Calculated properties

[r²SCAN+U] α-bismuth iron oxide: root-mean-square displacement of bismuth along the c axis at 298 K = 0.078 Å, √⟨u_⊥c²⟩ of Bi at 298 K = 0.088 Å, root-mean-square displacement of iron along the c axis at 298 K = 0.076 Å, √⟨u_⊥c²⟩ of Fe at 298 K = 0.073 Å, root-mean-square displacement of oxygen along the c axis at 298 K = 0.089 Å, √⟨u_⊥c²⟩ of O at 298 K = 0.090 Å
[QSGW] pyrite-type zinc disulfide, structure relaxed at the r²SCAN level: calculated minimum vertical gap between the valence and conduction bands = 3.60 eV
[DFT-r2SCAN] Ni₂BiS (space group I4̄2d): N(EF) = 0.31 per eV per atom
[DFT-r2SCAN] LaY₅Mg₄ (space group P4/mmm): product of resistivity and electron mean free path along the least favourable axis = 28.8 ×10⁻¹⁶ Ω m², current spin polarisation P = 2 %
[r²SCAN+rVV10] C₁₆H₁₃IOSe (space group P1̄): mean atomic volume = 11 A^3/atom
[DFT-r2SCAN] SnReF₆ (space group Fm3̄m): mean atomic volume = 20 A^3/atom
[DFT-r2SCAN] Sr₈RhSi₂O₁₄ (space group C2), T = 300 K: frequency at 50% cumulative lattice thermal conductivity = 51 cm-1, frequency at 90% cumulative lattice thermal conductivity = 462 cm-1
[DFT-r2SCAN] HfPd₅ (space group Cmmm): mean atoms-in-molecules (AIM) basin volume for Hf = 12.1 Å³, mean atoms-in-molecules (AIM) basin volume for Pd = 16.2 Å³